DFT results

[r2SCAN+rVV10] Sn₃Sb₂As in No. 139: avg. Bader charge (Sn) = 0.49 e, avg. Bader charge (Sb) = -0.36 e, avg. Bader charge (As) = -0.76 e
[r2SCAN] BaLaMnH₆ in No. 216: avg. Bader charge (Ba) = 1.34 e, avg. Bader charge (La) = 1.80 e, avg. Bader charge (Mn) = 0.47 e, avg. Bader charge (H) = -0.60 e
[r2SCAN] FePd₈Al₂ in No. 12: avg. Bader charge (Fe) = 0.81 e, avg. Bader charge (Pd) = -0.59 e, avg. Bader charge (Al) = 1.95 e
[r2SCAN] SrAu10Zn2 in Fmmm: avg. Bader charge (Sr) = 1.50 e, avg. Bader charge (Au) = -0.27 e, avg. Bader charge (Zn) = 0.61 e
[r2SCAN+U] Rb₃Cu₂F₆ in No. 139: avg. Bader charge (Rb) = 0.89 e, avg. Bader charge (Cu) = 1.08 e, avg. Bader charge (F) = -0.81 e
[r2SCAN] YMg₈Ni₄ in No. 139: avg. Bader charge (Y) = 1.40 e, avg. Bader charge (Mg) = 1.31 e, avg. Bader charge (Ni) = -2.97 e
[r2SCAN+U] K₃AcPu₂O₉ in No. 5: avg. Bader charge (K) = 0.86 e, avg. Bader charge (Ac) = 2.29 e, avg. Bader charge (Pu) = 2.68 e, avg. Bader charge (O) = -1.14 e
[r2SCAN] Th3P4-type Nd₃S₄: avg. Bader charge (Nd) = 1.83 e, avg. Bader charge (S) = -1.37 e
[r2SCAN] Ra(BF₄)₂ in No. 12: avg. Bader charge (Ra) = 1.85 e, avg. Bader charge (B) = 2.52 e, avg. Bader charge (F) = -0.86 e
[r2SCAN+rVV10] BaNiCu in P21/m: avg. Bader charge (Ba) = 0.82 e, avg. Bader charge (Ni) = -0.42 e, avg. Bader charge (Cu) = -0.39 e
[r2SCAN] RbTl(SO₄)₂ in No. 155: avg. Bader charge (Rb) = 0.92 e, avg. Bader charge (Tl) = 1.86 e, avg. Bader charge (S) = 4.06 e, avg. Bader charge (O) = -1.36 e
[r2SCAN] Na2(SH)Br in P21/m: avg. Bader charge (Na) = 0.87 e, avg. Bader charge (H) = -0.11 e, avg. Bader charge (S) = -0.76 e, avg. Bader charge (Br) = -0.87 e